Calculated properties

KZnNpO5 in C2/c / r2SCAN shifted to the HSE06 gap / long-wavelength index of refraction: 2.05 / electronic part of the relative permittivity (ε<sub>el</sub>): 4.21 / refractive index at 589 nm: 2.14 / static electronic birefringence: 0.034 / birefringence at a wavelength of 589 nm: 0.035 / Abbe value: 14
Sn<sub>3</sub>CaSe<sub>4</sub> in #6 / r2SCAN+rVV10 shifted to the HSE06 gap / long-wavelength index of refraction: 4.09 / electronic part of the relative permittivity (ε<sub>el</sub>): 16.7 / refractive index at 589 nm: 4.62 / static electronic birefringence: 0.505 / birefringence at a wavelength of 589 nm: 0.940 / direct-transition absorption onset at α = 1 × 10⁴ cm⁻¹: 0.80 eV
LaHfO2N in I212121 / r2SCAN shifted to the HSE06 gap / long-wavelength index of refraction: 2.32 / electronic part of the relative permittivity (ε<sub>el</sub>): 5.39 / refractive index at 589 nm: 2.40 / static electronic birefringence: 0.127 / birefringence at a wavelength of 589 nm: 0.151 / Abbe value: 24
PaCsTeO<sub>6</sub> in #74 / r2SCAN shifted to the HSE06 gap / long-wavelength index of refraction: 1.85 / electronic part of the relative permittivity (ε<sub>el</sub>): 3.42 / refractive index at 589 nm: 1.88 / static electronic birefringence: 0.032 / birefringence at a wavelength of 589 nm: 0.033 / Abbe value: 35
Bi<sub>2</sub>AcNa<sub>3</sub>Se<sub>6</sub> in #12 / r2SCAN shifted to the HSE06 gap with spin–orbit coupling / long-wavelength index of refraction: 2.94 / electronic part of the relative permittivity (ε<sub>el</sub>): 8.63 / refractive index at 589 nm: 3.86 / static electronic birefringence: 0.197 / birefringence at a wavelength of 589 nm: 0.549 / direct-transition absorption onset at α = 1 × 10⁴ cm⁻¹: 2.13 eV
KCo<sub>4</sub>P<sub>3</sub>O<sub>12</sub> in #58 / r2SCAN+U shifted to the HSE06 gap / long-wavelength index of refraction: 1.69 / electronic part of the relative permittivity (ε<sub>el</sub>): 2.84 / refractive index at 589 nm: 1.70 / static electronic birefringence: 0.018 / birefringence at a wavelength of 589 nm: 0.019 / Abbe value: 53
SnSc<sub>2</sub>K<sub>2</sub>S<sub>6</sub> in #12 / r2SCAN+rVV10 shifted to the HSE06 gap / long-wavelength index of refraction: 2.31 / electronic part of the relative permittivity (ε<sub>el</sub>): 5.32 / refractive index at 589 nm: 2.49 / static electronic birefringence: 0.219 / birefringence at a wavelength of 589 nm: 0.345 / direct-transition absorption onset at α = 1 × 10⁴ cm⁻¹: 2.70 eV
C<sub>12</sub>H<sub>20</sub>Cl<sub>2</sub>N<sub>2</sub>OPt in #2 / r2SCAN+rVV10 shifted to the HSE06 gap / long-wavelength index of refraction: 1.77 / electronic part of the relative permittivity (ε<sub>el</sub>): 3.13 / refractive index at 589 nm: 1.81 / static electronic birefringence: 0.160 / birefringence at a wavelength of 589 nm: 0.179 / Abbe value: 29